Computed values

## WRh3 (P63/mmc)
Eliashberg theory (on r²SCAN's linear response, with PBEsol's spin-orbit correction) results
Sommerfeld coefficient γ in r2SCAN, with any correction for spin-orbit coupling: 10.36 mJ/(mol K²)
superconducting temperature by anisotropic Eliashberg theory in r2SCAN, with any correction for spin-orbit coupling: 0.6 K
electron-phonon coupling λ: 0.41
superconducting temperature by isotropic Eliashberg theory in r2SCAN, with any correction for spin-orbit coupling: 0.5 K
London penetration depth without defects in r2SCAN, with any correction for spin-orbit coupling: 53 nm
coherence length without defects in r2SCAN, with any correction for spin-orbit coupling: 756 nm

## MoO3 (R3c, no. 161), wavelength: 193
HSE06 with independent particles, at long wavelengths results
long-wave refractive index by independent particles on HSE06's bands: 2.28
long-wave birefringence by independent particles on HSE06's bands: 0.292
measured: MoO3 (Pnma): refractive index 2.3

## Rb2CuAuC4 (Pmmm), at 1 GPa
Hartree-Fock+SOC results
remark: without LO-TO splitting
highest zone-center phonon: 2263 cm-1

## P63/mmc Zr(0001) on Cc Ga2S3(010)
r²SCAN+rVV10 results
shortest distance across: 2.50 Å

## Na3Sr2SbO6 (C2/m, no. 12)
DFT (r2SCAN) results
energy above hull: 15 meV/atom
cohesive energy: 4.40 eV/atom
density: 4.41 g/cm³
formation energy with spin-orbit coupling: -2.198 eV/atom

## PdSb (P21/m, no. 11)
DFT (r2SCAN) results
formation energy: -0.3 eV/atom

## MnPd6Ga3 (P21/m, no. 11)
DFT (r2SCAN) results
states at the Fermi level per eV per atom of its element (Mn 3d): 0.18
states at the Fermi level per eV per atom of its element (Pd 4d): 0.23
states at the Fermi level per eV per atom of its element (Ga 4s): 0.057
states at the Fermi level per eV per atom of its element (Ga 4p): 0.32

## CdInIO6 (P-31c, no. 163)
r²SCAN shifted to the HSE06 gap results
refractive index at 589 nm (across c): 1.99
refractive index at 589 nm (along c): 1.95

## Ca2Ru2O7 (Ima2, no. 46)
DFT (r2SCAN) results
elastic constant (C44): 78.1 GPa
elastic constant (C55): 102 GPa
elastic constant (C66): 95.1 GPa

## TiIrPt2 (P4/mmm, no. 123)
PET-OMat-S (machine-learned potential) results
lowest optical phonon at the zone centre (negative if imaginary): 114.3 cm⁻¹

## Zr3Ni (Pnma, no. 62)
DFT (r2SCAN) results
density: 6.85 g/cm³
energy above competing phases: 27 meV/atom
cohesive energy: 5.63 eV/atom
states at Fermi level: 0.78 per eV per atom

## HgZnGeS4 (I-4, no. 82)
DFT (r2SCAN) results
energy above hull: 30 meV/atom
cohesive energy: 3.01 eV/atom
density: 4.92 g/cm³
formation energy with spin-orbit coupling: -0.497 eV/atom

## ThSF2 (Pmmn)
DFT (r2SCAN) results
energy above hull: 0.0 meV/atom
cohesive energy: 6.33 eV/atom
density: 7.71 g/cm³
formation energy with spin-orbit coupling: -3.664 eV/atom

## cubic K2SiF6 (Fm-3m), holes
HSE06+SOC results
remark: The holes are so heavy that they may hop rather than move in bands, which the calculation assumes
highest power factor over relaxation time (300 K): 18 ×10¹⁰ W/(m K² s)
highest power factor over relaxation time (600 K): 16 ×10¹⁰ W/(m K² s)
highest power factor over relaxation time (900 K): 13 ×10¹⁰ W/(m K² s)

## SrLa2Sn9 (P4/mmm, no. 123)
DFT (r2SCAN) results
electrons per atom (filled shells, Sn 5p): 2.5
band centre from the Fermi level (filled shells, Sn 5p): -2.71 eV

## olivine-type LiMgPO4
DFT (r2SCAN) results
mean on site force constant (Li): 53 N/m
mean on site force constant (Mg): 162 N/m
mean on site force constant (P): 1049 N/m
mean on site force constant (O): 347 N/m

## RbRh(SeO4)2 (R-3, no. 148)
DFT (r2SCAN) results
field gradient Vzz (Rb): 4.92 ×10²¹ V/m²
field gradient's asymmetry (Rb): 0.00
quadrupole coupling size (Rb): 15.9 MHz
highest NQR line (Rb): 7.93 MHz
field gradient Vzz (Rh): -3.16 ×10²¹ V/m²
field gradient's asymmetry (Rh): 0.00

## Sc2SeP (R-3m, no. 166)
hybrid DFT (HSE06) results
theoretical band gap: 0.0 eV

## CuNb3O8 (P21/c, no. 14)
HSE06+SOC results
undoped Seebeck coefficient (900 K): -458 μV/K

## Cu4W3MoO16 (P1)
DFT (r2SCAN) results
electron density of states mass: 8.6 m_e
effective density of conduction states at 300 K: 6.3e+20 per cm³
distance to the next conduction band of its spin: 0.03 eV
hole mass: 7.5 m_e
hole density of states mass: 9.0 m_e
effective density of valence states at 300 K: 6.8e+20 per cm³

## HgGaPaO5 (C2/c, no. 15)
DFT (r2SCAN) results
electrons per atom (filled shells, Pa 6d): 1.6
band centre from the valence band top (filled shells, Pa 6d): -2.99 eV
electrons per atom (filled shells, Pa 5f): 1.5
band centre from the valence band top (filled shells, Pa 5f): -1.75 eV
electrons per atom (filled shells, O 2p): 4.8
band centre from the valence band top (filled shells, O 2p): -2.03 eV

## NdOCl (P4/nmm, no. 129), Cl_O
r²SCAN with HSE06 band edges results
remark: further charges may be stable
zero phonon line (hole capture at charge 0): 5.47 eV
relaxation energy (hole capture at charge 0): 0.71 eV
mean phonon energy (hole capture at charge 0): 33 meV
lower bound on the Huang Rhys factor (hole capture at charge 0): 21.7
classical barrier to nonradiative capture (hole capture at charge 0): 7.98 eV
emission peak if radiative (hole capture at charge 0): 4.76 eV

## Ge3Ir2Te3 (R-3, no. 148)
r²SCAN+rVV10 results
volume: 23 Å³/atom

## C10H9BrO5 (P-1, no. 2)
r²SCAN+rVV10 results
electron mass (at 13° from [1−1−1]): 1.4 m_e
electron mass (at 6° from [101]): 3.8 m_e
electron mass (at 16° from the normal to the ac plane): 14 m_e

## CsRbAs (Pmma, no. 51)
hybrid DFT (HSE06) results
sizes of the largest moments within atomic spheres (As): 0.15 μB

## RbO3 (P21/c, no. 14)
DFT (r2SCAN) results
remark: without LO-TO splitting
highest zone-center phonon: 1087 cm-1

## Ni7GaP2 (I4/mmm)
DFT (r2SCAN) results
mean Bader charge (Ni): 0.04 e
mean Bader charge (Ga): 0.43 e
mean Bader charge (P): -0.36 e

## C17H11NO4 (P-1, no. 2)
hybrid DFT (HSE06) results
theoretical band gap: 4.0 eV

## CdI2-type HfSe2, F_Se, at the chemical potential limit most favorable to the defect
r²SCAN+rVV10 with HSE06 band edges results
remark: further charges may be stable
formation energy with Fermi level in mid gap: 0.52 eV

## RuO2 (Pa-3, no. 205)
DFT (r2SCAN) results
permittivity at 633 nm (ε1): -5.5
permittivity at 633 nm (ε2): 8.2

## Na2TcF6 (P-3m1, no. 164)
DFT (r2SCAN) results
mean spins with what they induce (Tc): 3 μB

## HfVS3Te (P3m1, no. 156), +1.5% biaxial strain parallel to (0001)
r²SCAN+rVV10 results
lattice constant a: 3.623 Å
lattice constant c: 12.18 Å
density: 5.436 g/cm³
mean distance to the nearest neighbour: 2.521 Å
shortest distance from Te to its first shell of neighbours: 2.796 Å
longest distance from Te to its first shell of neighbours: 2.796 Å